DFT results

According to r2SCAN meta-GGA, Zn$_{3}$AgLa$_{6}$ (P2$_{1}$/m) has an Ag-site V$_{zz}$ of 1.52 ×10²¹ V/m² and an Ag-site field-gradient asymmetry parameter of 0.26.
According to r2SCAN+U, LaVF6 (Fm-3m) has a La-site V$_{zz}$ of 0.38 ×10²¹ V/m², a La-site field-gradient asymmetry parameter of 0.00, a modulus of the lanthanum nuclear quadrupole coupling e²Qq/h of 1.91 MHz, a highest NQR transition frequency for La of 0.410 MHz, a V-site V$_{zz}$ of 8.50 ×10²¹ V/m² and a V-site field-gradient asymmetry parameter of 0.00.
At the r2SCAN meta-GGA level, GaRh$_{2}$Y (P4/mmm) shows an Y-site V$_{zz}$ of 2.81 ×10²¹ V/m², an Y-site field-gradient asymmetry parameter of 0.00, a Rh-site V$_{zz}$ of -6.85 ×10²¹ V/m², a Rh-site field-gradient asymmetry parameter of 0.34, a Ga-site V$_{zz}$ of 2.77 ×10²¹ V/m² and a Ga-site field-gradient asymmetry parameter of 0.00.
According to r2SCAN meta-GGA, Ga$_{2}$InY$_{2}$ (P4/mbm) has a Ga-site V$_{zz}$ of -7.86 ×10²¹ V/m², a Ga-site field-gradient asymmetry parameter of 0.83, a modulus of the gallium nuclear quadrupole coupling e²Qq/h of 32.5 MHz and a highest NQR transition frequency for Ga of 18.0 MHz.
According to r2SCAN meta-GGA, ZnPdYb (Pnma) has a Pd-site V$_{zz}$ of 6.50 ×10²¹ V/m², a Pd-site field-gradient asymmetry parameter of 0.79, a modulus of the palladium nuclear quadrupole coupling e²Qq/h of 104 MHz, a highest NQR transition frequency for Pd of 28.4 MHz, a Zn-site V$_{zz}$ of -2.25 ×10²¹ V/m² and a Zn-site field-gradient asymmetry parameter of 0.89.
At the r2SCAN meta-GGA level, In$_{4}$ZnLa (P2$_{1}$/m) shows a La-site V$_{zz}$ of -3.10 ×10²¹ V/m², a La-site field-gradient asymmetry parameter of 0.13, a modulus of the lanthanum nuclear quadrupole coupling e²Qq/h of 15.4 MHz, a highest NQR transition frequency for La of 3.30 MHz, a Zn-site V$_{zz}$ of -0.62 ×10²¹ V/m² and a Zn-site field-gradient asymmetry parameter of 0.14.
At the r2SCAN+rVV10 level, RhRb$_{4}$AsCl$_{12}$ (P4/mmm) shows a Rb-site V$_{zz}$ of -1.07 ×10²¹ V/m², a Rb-site field-gradient asymmetry parameter of 0.52, a modulus of the rubidium nuclear quadrupole coupling e²Qq/h of 3.44 MHz, a highest NQR transition frequency for Rb of 1.80 MHz, a Rh-site V$_{zz}$ of -3.53 ×10²¹ V/m² and a Rh-site field-gradient asymmetry parameter of 0.00.
According to r2SCAN meta-GGA, Zr3Ni6Zn2 (Im-3m) has a Zr-site V$_{zz}$ of 0.76 ×10²¹ V/m², a Zr-site field-gradient asymmetry parameter of 0.00, a modulus of the zirconium nuclear quadrupole coupling e²Qq/h of 3.24 MHz, a highest NQR transition frequency for Zr of 0.973 MHz, a Ni-site V$_{zz}$ of -1.64 ×10²¹ V/m² and a Ni-site field-gradient asymmetry parameter of 0.63.
At the r2SCAN meta-GGA level, SnAuV$_{6}$ (Amm2) shows a Sn-site V$_{zz}$ of 1.89 ×10²¹ V/m² and a Sn-site field-gradient asymmetry parameter of 0.61.
According to r2SCAN+rVV10, C$_{24}$H$_{26}$N$_{4}$S$_{2}$ (P$\bar{1}$) has a S-site V$_{zz}$ of 15.6 ×10²¹ V/m², a S-site field-gradient asymmetry parameter of 0.53, a modulus of the sulfur nuclear quadrupole coupling e²Qq/h of 26.2 MHz and a highest NQR transition frequency for S of 13.7 MHz.
At the r2SCAN+rVV10 level, indium tribromide (InBr$_{3}$) (C2/m) shows an In-site V$_{zz}$ of 0.31 ×10²¹ V/m², an In-site field-gradient asymmetry parameter of 0.33, a modulus of the indium nuclear quadrupole coupling e²Qq/h of 5.79 MHz and a highest NQR transition frequency for In of 0.956 MHz.
At the r2SCAN meta-GGA level, Ga$_{4}$Nb$_{2}$Y (I4/mmm) shows an Y-site V$_{zz}$ of 6.85 ×10²¹ V/m², an Y-site field-gradient asymmetry parameter of 0.00, a Nb-site V$_{zz}$ of -9.17 ×10²¹ V/m², a Nb-site field-gradient asymmetry parameter of 0.00, a modulus of the niobium nuclear quadrupole coupling e²Qq/h of 71.0 MHz and a highest NQR transition frequency for Nb of 11.8 MHz.
At the r2SCAN+rVV10 level, Tl4TeCl2 (I-42d) shows a Tl-site V$_{zz}$ of -13.6 ×10²¹ V/m², a Tl-site field-gradient asymmetry parameter of 0.63, a Te-site V$_{zz}$ of -2.69 ×10²¹ V/m², a Te-site field-gradient asymmetry parameter of 0.00, a Cl-site V$_{zz}$ of -1.03 ×10²¹ V/m² and a Cl-site field-gradient asymmetry parameter of 0.92.
According to r2SCAN meta-GGA, BeFrPO$_{4}$ (Pnma) has a P-site V$_{zz}$ of 0.61 ×10²¹ V/m² and a P-site field-gradient asymmetry parameter of 0.52.
According to r2SCAN meta-GGA, VCu$_{3}$SeS$_{3}$ (R3m) has a Cu-site V$_{zz}$ of -1.75 ×10²¹ V/m², a Cu-site field-gradient asymmetry parameter of 0.13, a modulus of the copper nuclear quadrupole coupling e²Qq/h of 9.30 MHz, a highest NQR transition frequency for Cu of 4.66 MHz, a V-site V$_{zz}$ of 0.67 ×10²¹ V/m² and a V-site field-gradient asymmetry parameter of 0.00.
At the r2SCAN meta-GGA level, Fe$_{2}$Y$_{5}$Ca$_{2}$ (Cmce) shows a Ca-site V$_{zz}$ of -1.71 ×10²¹ V/m², a Ca-site field-gradient asymmetry parameter of 0.16, a modulus of the calcium nuclear quadrupole coupling e²Qq/h of 1.68 MHz, a highest NQR transition frequency for Ca of 0.360 MHz, a Fe-site V$_{zz}$ of -3.74 ×10²¹ V/m² and a Fe-site field-gradient asymmetry parameter of 0.25.
According to r2SCAN meta-GGA, NdPtGa (Pnma) has a Ga-site V$_{zz}$ of 5.87 ×10²¹ V/m², a Ga-site field-gradient asymmetry parameter of 0.25, a modulus of the gallium nuclear quadrupole coupling e²Qq/h of 24.3 MHz and a highest NQR transition frequency for Ga of 12.3 MHz.
At the r2SCAN meta-GGA level, Rh$_{3}$ScSi$_{2}$ (Imma) shows a Sc-site V$_{zz}$ of -2.16 ×10²¹ V/m², a Sc-site field-gradient asymmetry parameter of 0.09, a modulus of the scandium nuclear quadrupole coupling e²Qq/h of 11.5 MHz, a highest NQR transition frequency for Sc of 2.46 MHz, a Si-site V$_{zz}$ of -3.92 ×10²¹ V/m² and a Si-site field-gradient asymmetry parameter of 0.55.
At the r2SCAN meta-GGA level, Sc4BiSe2 (Cmcm) shows a Bi-site V$_{zz}$ of -23.4 ×10²¹ V/m², a Bi-site field-gradient asymmetry parameter of 0.96, a modulus of the bismuth nuclear quadrupole coupling e²Qq/h of 239 MHz, a highest NQR transition frequency for Bi of 36.7 MHz, a Se-site V$_{zz}$ of -3.40 ×10²¹ V/m² and a Se-site field-gradient asymmetry parameter of 0.64.
At the r2SCAN meta-GGA level, Cu5As (Cmmm) shows an As-site V$_{zz}$ of 3.54 ×10²¹ V/m², an As-site field-gradient asymmetry parameter of 0.21, a modulus of the arsenic nuclear quadrupole coupling e²Qq/h of 26.6 MHz and a highest NQR transition frequency for As of 13.4 MHz.
At the r2SCAN+U level, CuCrW2O8 (C2/c) shows a Cu-site V$_{zz}$ of -1.00 ×10²¹ V/m², a Cu-site field-gradient asymmetry parameter of 0.12, a modulus of the copper nuclear quadrupole coupling e²Qq/h of 5.34 MHz, a highest NQR transition frequency for Cu of 2.68 MHz, a Cr-site V$_{zz}$ of -0.82 ×10²¹ V/m² and a Cr-site field-gradient asymmetry parameter of 0.37.
According to r2SCAN meta-GGA, TaEuNa$_{5}$P$_{4}$ (Cc) has a Eu-site V$_{zz}$ of -10.4 ×10²¹ V/m², a Eu-site field-gradient asymmetry parameter of 0.23, a modulus of the europium nuclear quadrupole coupling e²Qq/h of 226 MHz, a highest NQR transition frequency for Eu of 67.2 MHz, a Ta-site V$_{zz}$ of -7.49 ×10²¹ V/m² and a Ta-site field-gradient asymmetry parameter of 0.28.
According to r2SCAN meta-GGA, sodalite-type WAl$_{6}$Ca$_{4}$O$_{16}$ (I$\bar{4}$3m) has a Ca-site V$_{zz}$ of 3.54 ×10²¹ V/m², a Ca-site field-gradient asymmetry parameter of 0.00, a modulus of the calcium nuclear quadrupole coupling e²Qq/h of 3.49 MHz, a highest NQR transition frequency for Ca of 0.748 MHz, an Al-site V$_{zz}$ of 1.20 ×10²¹ V/m² and an Al-site field-gradient asymmetry parameter of 0.00.
According to r2SCAN meta-GGA, Al$_{4}$Cu$_{3}$PtY$_{2}$ (P$\bar{4}$m2) has an Y-site V$_{zz}$ of 2.16 ×10²¹ V/m² and an Y-site field-gradient asymmetry parameter of 0.26.